{"compound": "CaRhBi₂", "space_group": "Cmcm, orthorhombic", "method": "r²SCAN+rVV10", "spectral position of the reflectivity minimum [nm]": 460, "dip reflectivity R_dip [%]": 44}
{"compound": "La₂Au₂In", "space_group": "P4/mbm, tetragonal", "method": "DFT-r2SCAN", "spectral position of the reflectivity minimum [nm]": 410, "dip reflectivity R_dip [%]": 41}